| Crystal | Symmetry | Case | Theory | Remark | Result |
|---|---|---|---|---|---|
| Ga16AlSn7O39F | Pm | (010) surface | r2SCAN | - | γ_surf 1.07 J m⁻² |
| SrPmAl3O7 | Cmm2 | - | r2SCAN shifted to the HSE06 gap | 4f levels left out | energy at which direct absorption first reaches 1 per micrometre 6.26 eV; calculated absorption threshold measured from the band-gap energy 0.30 eV; energy at which direct absorption first reaches 10 per micrometre 7.04 eV; α at 589 nm (direct transitions only) 0.00 per μm; ideal solar conversion efficiency of a 0.5 micron thick PV cell without phonon-assisted absorption 0.0 % |
| CuMgO8S2 | No. 14 | absolute temperature 600 K | r2SCAN | - | lattice thermal conductivity κ_L 2.2 W/mK; lattice thermal conductivity κ_l in the absence of isotopic disorder 2.2 W/mK; phonon thermal conductivity κ_ph in grains of size 100 nm 1.9 W/mK; phononic thermal diffusivity 0.72 mm²/s; isochoric heat capacity per unit volume 3.06 MJ/(m³ K); specific-heat-weighted anharmonic phonon linewidth in percent of frequency 4.4 |
| hexagonal lanthana | - | Ge–Zr complex (Ge_{La}–Zr_{La}) | HSE06 | - | defect magnetic moment μ in the q = +2 state 0 μ_B; defect magnetic moment μ in the q = -2 state 0 μ_B |
| Mn3O8Sn | No. 186 | - | r2SCAN+U | - | phonon contribution to the Helmholtz free energy (T = 50 K) 80 meV/atom; phonon contribution to the Helmholtz free energy (T = 100 K) 79 meV/atom; phonon contribution to the Helmholtz free energy (T = 200 K) 74 meV/atom; phonon contribution to the Helmholtz free energy (T = 298 K) 63 meV/atom; phonon contribution to the Helmholtz free energy (T = 600 K) -5 meV/atom; phonon contribution to the Helmholtz free energy (T = 1000 K) -149 meV/atom |
| B2IrRh | No. 51 | - | r2SCAN | - | ρ 12.79 g cm⁻³; energy relative to the most stable decomposition products 6 meV/atom; crystal binding energy relative to isolated atoms 6.55 eV/atom; DOS(E_F) 0.12 per eV per atom |
| As2CoZr | No. 129 | - | r2SCAN+SOC | - | m_L(Co) with spins along the c direction 0.040 μ_B |
| ordered GaP0.2As0.6Sb0.2 | No. 44 | - | PBEsol | - | E_form -0.27 eV/atom |